Computed values

Formula	Space group	System	Method	Result
FeAsTe	P21/c	-	r2SCAN	magnetic moment 0.00 μB/atom
Ni2MnPtO8 (nickel manganese platinum oxide)	No. 10	T/K = 600	r2SCAN+U	median free path (heat carriers) 17 nm; median speed (heat carriers) 3.3 km/s; median lifetime (heat carriers) 4.8 ps